Calculated properties

Task: estimate the r2SCAN with HSE06 band edges result for Mg on Te's site in MgTeO4 (P2/c) (remark: further charges may be stable).
Answer: zero phonon line (electron capture at charge 0) 2.13 eV and classical barrier to nonradiative capture (electron capture at charge 0) 0.02 eV

Q: What does r2SCAN give for a neutral Al vacancy in Nb3Al2C (niobium aluminum carbide) (P4132, cubic) (at the Al-rich extreme)?
A: The unrelaxed formation energy is 3.27 eV and the change of net moment is 0.0 μB.